Computed values

At the r2SCAN+rVV10 level, a hexagonal MoN(11-20)/tetragonal MnF2(101) junction (remark: this method failed a lab check: work of separation) shows a work of separation W_sep of 1.79 J/m².